ordered Cd<sub>0.2</sub>Hg<sub>0.8</sub>Se (I-4m2)
functional: PET-MAD-S 1.6 (machine-learned potential)
volume of the unit cell: 592.1 Å³
number of atoms in the cell: 20